Computed values

## WCoPt (Imm2, No. 44)
r2SCAN results
Fermi-level density of states g(E_F) in the presence of SOC: 0.56 per eV per atom
cohesive energy per atom with spin-orbit coupling (SOC): 5.86 eV atom⁻¹

## aluminum monophosphide (P42/mnm, No. 136), T = 600 K
r2SCAN results
lattice thermal conductivity (κ_l) along [100]: 19 W/mK
κ_L along b: 19 W/mK
lattice thermal conductivity κ_l in the c direction: 29 W/mK

## TiNb3In (C2/m, No. 12)
r2SCAN results
Ti-3d N(E_F) per eV per Ti atom: 0.84
Nb-4d N(E_F) per eV per Nb atom: 0.86
In-5s N(E_F) per eV per In atom: 0.032
In-5p N(E_F) per eV per In atom: 0.22

## Fr2CsAuF6 (Fm-3m)
PBEsol results
remark: without LO-TO splitting
ω_max(Γ): 449 cm^-1

## Tl2AgRhH6 (P-3m1)
HSE06 results
lowest Γ-point phonon frequency excluding acoustic modes (imaginary reported as negative): -138.8 cm^-1

## Pu2Ti2O5S2 (I4/mmm, No. 139)
HSE06 results
theoretical minimum direct energy gap: 0.23 eV

## Ba2CoTeO6 (Fm-3m, No. 225)
r2SCAN+U results
remark: without LO-TO splitting
ω_max(Γ): 698 cm^-1

## BaNdGaO4 (P212121, No. 19), T = 300 K
r2SCAN results
median mean free path of heat-carrying phonons: 36 nm
median speed of heat-carrying phonons: 2.5 km/s
median heat-carrier lifetime: 11 ps